1L α-In2Se3 (octahedral In down) supported on Mo (110) was studied in r2SCAN+rVV10 (remark: the sheet didn't stay whole), where its ideal work of separation (unrelaxed) equals 5.022 J m-2, its interfacial spacing equals 1.957 Å, its WF of the contact equals 4.674 eV and its vacuum level (VL) shift due to the added sheet equals -0.285 eV.
Within r2SCAN+rVV10, 1L MoTe2 supported on Mo (110) is found to have an ideal work of separation (unrelaxed) of 1.59 J m-2, an interfacial spacing of 2.62 Å, a WF of the contact of 4.77 eV and a vacuum level (VL) shift due to the added sheet of -0.525 eV.
Within r2SCAN+rVV10, 1L HfSe2 supported on Ir (111) (remark: the sheet didn't stay whole) is found to have an ideal work of separation (unrelaxed) of 1.849 J m-2, an interfacial spacing of 2.431 Å, a WF of the contact of 5.593 eV and a vacuum level (VL) shift due to the added sheet of -0.694 eV.
monolayer Bi2Se3 on Ni(100) was studied in r2SCAN+rVV10 (remark: the sheet didn't stay whole), where its ideal work of separation (unrelaxed) equals 4.426 J m-2, its interfacial spacing equals 1.564 Å, its WF of the contact equals 5.024 eV and its vacuum level (VL) shift due to the added sheet equals -0.078 eV.
Within r2SCAN+rVV10, 1L MoSi2N4 supported on VTe2 is found to have an ideal work of separation (unrelaxed) of 0.299 J m-2, an interfacial spacing of 3.60 Å, a WF of the contact of 4.69 eV and a vacuum level (VL) shift due to the added sheet of -0.137 eV.
1L Bi2Te3 supported on Ga (010) was studied in r2SCAN+rVV10, where its ideal work of separation (unrelaxed) equals 0.675 J m-2, its interfacial spacing equals 2.49 Å and its WF of the contact equals 4.85 eV.
monolayer WSe2 on Ir(111) was studied in r2SCAN+rVV10, where its ideal work of separation (unrelaxed) equals 1.030 J m-2, its interfacial spacing equals 2.53 Å, its WF of the contact equals 5.610 eV and its vacuum level (VL) shift due to the added sheet equals -1.159 eV.
1L MoSi2N4 supported on MoSi2 (110) was studied in r2SCAN+rVV10, where its ideal work of separation (unrelaxed) equals 0.398 J m-2, its interfacial spacing equals 3.468 Å, its WF of the contact equals 4.160 eV and its vacuum level (VL) shift due to the added sheet equals -0.458 eV.
Within r2SCAN+rVV10, 1L PdSe2 supported on CuZn (110) (remark: the sheet didn't stay whole) is found to have an ideal work of separation (unrelaxed) of 2.473 J m-2, an interfacial spacing of 2.108 Å, a WF of the contact of 4.821 eV and a vacuum level (VL) shift due to the added sheet of 0.178 eV.
Within r2SCAN+rVV10, 1L WSe2 supported on Zr (0001) is found to have an ideal work of separation (unrelaxed) of 1.985 J m-2, an interfacial spacing of 2.036 Å, a WF of the contact of 4.323 eV and a vacuum level (VL) shift due to the added sheet of -0.285 eV.
Within r2SCAN+rVV10, 1L WSi2N4 supported on Al (110) is found to have an ideal work of separation (unrelaxed) of 0.277 J m-2, an interfacial spacing of 3.47 Å, a WF of the contact of 4.046 eV and a vacuum level (VL) shift due to the added sheet of -0.355 eV.
1L PbI2 supported on TiS2 was studied in r2SCAN+rVV10, where its ideal work of separation (unrelaxed) equals 0.198 J m-2, its interfacial spacing equals 3.444 Å, its WF of the contact equals 6.008 eV and its vacuum level (VL) shift due to the added sheet equals -0.199 eV.